Calculations on Gd(OH)2Cl (P21/m) with r2SCAN yield a spacing of the two lowest conduction bands in the spin channel of the CBM of 0.00 eV, a hole effective mass of 2.2 m₀, a hole density-of-states effective mass of 3.2 m₀, a 300 K effective density of valence-band states NV of 1.5e+20 cm⁻³ and an energy separation to the next valence band of the same spin of 0.00 eV.
Calculations on monoclinic Gd4B4O11F2 (C2/c, no. 15) with r2SCAN yield a spacing of the two lowest conduction bands in the spin channel of the CBM of 0.00 eV, a hole effective mass of 5.4 m₀, a hole density-of-states effective mass of 8.2 m₀, a 300 K effective density of valence-band states NV of 5.9e+20 cm⁻³ and an energy separation to the next valence band of the same spin of 0.00 eV.